First-principles data

| compound | space group | case | theory | intragrain lattice thermal conductivity along a for a grain size of 100 nm [W m-1 K-1] | κ_L ∥ b (within one 100 nm grain) [W m-1 K-1] | κ_L along c in a single 100 nm grain [W m-1 K-1] |
|---|---|---|---|---|---|---|
| Lu6WO12 | R-3 | at 600 K | r2SCAN | 1.7 | 1.7 | 2.1 |
| perovskite VTmO3 | - | temperature: 600 K | r²SCAN+U | 2.6 | 2.5 | 2.5 |
| AuSrO2 | C2/m | temperature: 300 K | r2SCAN | 6.2 | 3.0 | 3.4 |
| Ca2SiSe4 | Ama2 | temperature: 300 K | r²SCAN+rVV10 | 0.46 | 0.49 | 0.55 |
| Eu2RbBr5 | I4/mcm | temperature: 300 K | r²SCAN+rVV10 | 0.75 | 0.75 | 0.29 |
| BaRu2O6 | P-31m | at 300 K | r2SCAN | 6.3 | 6.3 | 2.3 |
| Mn2BaO3 | Immm | temperature: 600 K | r²SCAN+U | 1.9 | 2.4 | 1.8 |
| PdLa3O6 | R-3 | temperature: 300 K | r2SCAN | 3.3 | 3.3 | 2.6 |